compound & symmetry & lab value & theory & result \\
\hline
Cr₂Se₆ZnZr & #26 & - & PET-OMat, harmonic, at constant volume, on a structure that the potential relaxed and DFT didn't & harmonic heat capacity at 298 K by a learned potential 236 J/(mol K) \\
Cl₇Cr₂Rb₃ & #139 & - & r2SCAN+U+rVV10 & E_hull 9 meV/atom; DOS at EF 0.15 per eV per atom; γ_band 4.3 mJ/(mol K²); density ρ 3.20 g cm⁻³ \\
Hf₂Mo₃Ta & #99 & - & PBEsol+DMFT & electronic specific-heat coefficient γ 15.570 mJ/(mol K²) \\
Au₂F₈Fe & #14 & - & r2SCAN+U & E_hull 79 meV/atom; DOS at EF 0.28 per eV per atom; γ_band 7.2 mJ/(mol K²); density ρ 6.36 g cm⁻³; E_form (SOC) -1.611 eV atom⁻¹ \\
stoichiometric CoSn₃ & - & - & r2SCAN & relative formation volume ΔVf/V_elements -11.57 %; enthalpy of formation from the elements -1.16 kJ/mol; energy relative to competing phases 1.16 kJ/mol; E-modulus 123.700 GPa; B 77.6 GPa; isotropic shear modulus G 50.1 GPa \\
CuZn8 & I4/mmm & - & r2SCAN & E_hull 52 meV/atom; cohesive energy per atom 1.73 eV atom⁻¹; DOS at EF 0.29 per eV per atom; γ_band 6.21 mJ/(mol K²); density ρ 7.86 g cm⁻³ \\
N₃S₃Ti₄Zr₂ & #15 & - & r2SCAN & E_hull 113 meV/atom; cohesive energy per atom 6.20 eV atom⁻¹; DOS at EF 0.44 per eV per atom; γ_band 12.4 mJ/(mol K²); density ρ 5.38 g cm⁻³ \\
AuSn & #11 & AuSn (P63/mmc): standard entropy = 23.22 cal/(mol K) (298.15 K) & r2SCAN & entropy of lattice vibrations at 50 K 23.8 J/(mol K); entropy of lattice vibrations at 100 K 50.8 J/(mol K); entropy of lattice vibrations at 200 K 83.2 J/(mol K); entropy of lattice vibrations at 298 K 102.6 J/(mol K); entropy of lattice vibrations at 600 K 137.4 J/(mol K); entropy of lattice vibrations at 1000 K 162.8 J/(mol K) \\
CdRh₂Th & #123 & - & r2SCAN & E_hull 0.0 meV/atom; cohesive energy per atom 5.18 eV atom⁻¹; DOS at EF 0.23 per eV per atom; γ_band 2.12 mJ/(mol K²); density ρ 12.04 g cm⁻³; E_form (SOC) -0.729 eV atom⁻¹ \\
CoNi3Zn & P21/m & - & r2SCAN & E_hull 74 meV/atom; cohesive energy per atom 4.07 eV atom⁻¹; DOS at EF 0.91 per eV per atom; γ_band 10.70 mJ/(mol K²); density ρ 9.07 g cm⁻³ \\
FePt₃Si₄Zr₂ & #115 & - & r2SCAN & E_hull 38 meV/atom; cohesive energy per atom 6.07 eV atom⁻¹; DOS at EF 0.20 per eV per atom; γ_band 4.7 mJ/(mol K²); density ρ 9.96 g cm⁻³; E_form (SOC) -0.893 eV atom⁻¹ \\
Cu₂Ge₄HfZr & #99 & - & r2SCAN & E_hull 0.0 meV/atom; cohesive energy per atom 4.88 eV atom⁻¹; DOS at EF 0.39 per eV per atom; γ_band 7.44 mJ/(mol K²); density ρ 8.74 g cm⁻³; E_form (SOC) -0.461 eV atom⁻¹ \\